We ran r²SCAN on NaIrGe [Pnma] and found that its unit cell volume (12 atoms) is 208.8 Å³.

We ran r²SCAN+U on Fe₂O₃ (iron(III) oxide) [C2/c] and found that its unit cell volume (Z = 16) is 874.4 Å³.

We ran HSEsol on Ti₃VMoC₅ [Cm] and found that its unit cell volume is 190.3 Å³ and its number of atoms in the cell is 20.

We ran r²SCAN+rVV10 on Hg₉Po₄Se₅ [I4̄m2] and found that its unit cell volume (36 atoms) is 1180 Å³.

When otavite (CdCO3) [R-3c] is calculated with GGA-PBE, the unit cell volume (hexagonal axes, Z = 6) is 358.9 Å³.

We ran r²SCAN+rVV10 on PbSb₂Te₄ [R3̄m] and found that its unit cell volume (hexagonal axes) is 700.6 Å³, its number of formula units Z is 3 and its volume per atom is 33.36 Å³.

We ran GGA-PBEsol on Mg2AgInS4 [Cm] and found that its unit cell volume (Z = 2) is 370.3 Å³.

When Li₂PbI₄ [P1̄] is calculated with GGA-PBEsol, the unit cell volume (7 atoms) is 235.4 Å³ and the volume per atom is 33.62 Å³.